Simulation summary

Zn5Cu4 (space group I4/mmm), at 4 GPa by LDA → electronic DOS in a window of about ±0.2 eV centered on the Fermi energy 0.208 states/eV per atom